Computed values

DFT-r2SCAN predicts that Sc3SiTe2 [C2/m, No. 12] has a magnetic moment of 0.00 μB/formula unit.
DFT-PBE gives the potassium gadolinium fluoride K3GdF6 [P21/c, No. 14] a magnetic moment of 7.0 μB/formula unit.
DFT-PBE predicts that CaPtGe [Pnma] has a magnetic moment of 0.00 μB/formula unit.
HSE06+D3 gives the calcium indium selenide CaIn2Se4 [Pnma, No. 62] a magnetic moment of 0.00 μB/formula unit.
DFT-r2SCAN predicts that Ga4As3N [P-43m, No. 215] has a magnetic moment of 0.00 μB/formula unit.
HSE06+D3 gives GaZnAsS [Pmm2, No. 25] a magnetic moment of 0.00 μB/formula unit.
r2SCAN+U predicts that Rb2GaPuBr6 [P21/c] has a magnetic moment of 0.00 μB/formula unit.
DFT-r2SCAN gives LaThPbSb [Pmm2] a magnetic moment of 0.00 μB/formula unit.